crystal & symmetry & case & functional & result \\
\hline
SnCdCu2TeSe3 & Cm, monoclinic & copper vacancy, in the growth that favours it most & r²SCAN+rVV10 with HSE06 band edges & defect formation energy at mid-gap 0.27 eV \\
GaCoLa2 & P21/m, monoclinic & - & DFT-r2SCAN & net magnetic moment μ 0.0 μB per atom \\
CoNiIr & C2/m & - & DFT-r2SCAN & μ_0M_s 1.13 T; degree of spin polarisation at the Fermi energy -51 % \\
Sr6P3O2 & I4/mmm & - & r²SCAN+rVV10 & heat of formation -1.8 eV per atom \\
Ti2BTe & R-3m, rhombohedral & on the lattice of Hf2BTe & PET-OMat-S (machine-learned potential) & lowest optical phonon frequency at Γ (imaginary shown as negative) 79.93 cm⁻¹ \\
WTlNaS4 & P21/m, monoclinic & - & r²SCAN+rVV10 & splitting of the top two valence bands 0.00 eV \\
Mn3Cr9S16 & R3m & - & DFT-HSE06 & calculated E_g (direct) 1.42 eV \\
Ca6Ni2PdIn3 & Cmmm & - & DFT-PBEsol & heat of formation -0.3 eV per atom \\
Zn2Au10La & Fmmm, orthorhombic & - & DFT-r2SCAN & electric field gradient V_zz at La 1.98 ×10²¹ V/m²; unsigned quadrupole coupling constant (QCC) of La 9.87 MHz; highest nuclear quadrupole resonance frequency of lanthanum 2.11 MHz; electric field gradient V_zz at Zn 2.76 ×10²¹ V/m²; η of the EFG at Zn 0.34 \\
RuNiF5 & C2/c, monoclinic & - & r²SCAN+U & m*_DOS (electrons) 11 m0; effective density of states in the conduction band at room temperature 9.6e+20 cm^-3; spacing of the two lowest conduction bands in the spin channel of the CBM 0.00 eV; effective hole mass 4.9 m0; hole density-of-states effective mass 9.7 m0; N_v at room temperature 7.6e+20 cm^-3 \\
Nb3CuBa4O12 & Im-3m, cubic & - & DFT-r2SCAN & ⟨V_Bader⟩(Ba) 21.8 Å^3; ⟨V_Bader⟩(Cu) 10.6 Å^3; ⟨V_Bader⟩(Nb) 9.0 Å^3; ⟨V_Bader⟩(O) 12.9 Å^3 \\
Al2AuLa8 & C2/m, monoclinic & - & DFT-r2SCAN & C44 24.0 GPa; C55 7.8 GPa; C66 19.6 GPa; C15 -1.7 GPa; C25 -0.9 GPa; C35 -3.0 GPa \\